compound, space group, functional, result
Co1 Lu2 Mg1 O6, No. 148, r²SCAN+rVV10, unit cell volume (hexagonal axes) 310.3 Å³; number of atoms in the cell 30
Sc4As3N, Pm-3m, PET-OMat-S (machine-learned potential), cell volume V 149.0 Å³; number of formula units Z 1; volume per atom 18.63 Å³
Al1 Li1 Se2, No. 33, r²SCAN, cell volume (16 atoms) 371.4 Å³; volume per atom 23.21 Å³
Cl1 Na2 O6 Sc1, No. 148, PBEsol, "volume of the unit cell (hexagonal axes, 30 atoms) 302.1 Å³"
Be1 Cd3 S2 Se2, No. 160, r²SCAN, cell volume V (hexagonal axes) 580.1 Å³; number of formula units Z 3; volume per atom 24.17 Å³
C1 Te14, No. 166, rVV10, unit-cell volume (hexagonal axes) 1819 Å³; number of formula units Z 3; volume per atom 40.42 Å³
Fe3Al, P63/mmc, r²SCAN, unit-cell volume 97.88 Å³; number of formula units Z 2; volume per atom 12.24 Å³
Ba2 Cu3 O7 Sm1, No. 47, MACE-MPA-0 (machine-learned potential), volume of the unit cell 181.6 Å³; number of formula units Z 1
Cs2 O4 W1, No. 5, r²SCAN+rVV10, unit cell volume 641.2 Å³; number of formula units Z 4
Bi10 La6 Nb1 Zr1, No. 162, PET-OMAD-S (machine-learned potential), cell volume V 524.7 Å³; number of formula units Z 1
MnGaGe, Immm, r²SCAN, unit cell volume (12 atoms) 194.8 Å³
Ge1 Nb2 Pd2 Si1, No. 26, PET-OMat-S (machine-learned potential), volume of the unit cell 188.9 Å³; number of formula units Z 2; volume per atom 15.74 Å³
Ga4Te2SeS, P3m1, MACE-MPA-0+D3(BJ) (machine-learned potential), unit-cell volume 209.6 Å³; number of atoms in the cell 8
Al2 As2 Ga1 P1, No. 44, PBEsol, volume of the conventional unit cell (12 atoms) 263.2 Å³
bixbyite Lu₂O₃, -, r²SCAN+rVV10, unit-cell volume 1102 Å³; number of formula units Z 16
Ru2Ge, Pnma, PET-OMat-S (machine-learned potential), unit cell volume (12 atoms) 168.3 Å³; volume per atom 14.03 Å³
I1 Li2 O7 V1, No. 1, r²SCAN+U, unit-cell volume 249.5 Å³; number of atoms in the cell 22
Mn2 O8 Pa1 Ta1, No. 44, r²SCAN+U, unit cell volume 296.6 Å³; number of atoms in the cell 24
O1 Pb5 Se5, No. 12, MACE-MPA-0 (machine-learned potential), unit-cell volume (22 atoms) 636.0 Å³; volume per atom 28.91 Å³
In6P3BiSb2, P3m1, r²SCAN, unit cell volume (12 atoms) 369.4 Å³; volume per atom 30.79 Å³
Ge1 Ir8 Si3, No. 6, MACE-MPA-0 (machine-learned potential), unit cell volume 165.8 Å³; number of formula units Z 1; volume per atom 13.81 Å³
Al1 Ba1 Ga2 Zn1, No. 119, PBEsol, cell volume 214.3 Å³; number of atoms in the cell 10
rock-salt LaS, -, WC, volume of the conventional unit cell (Z = 4) 197.2 Å³
In1 O3 Sc1, No. 160, PBEsol, "unit-cell volume (hexagonal axes, 15 atoms) 191.9 Å³"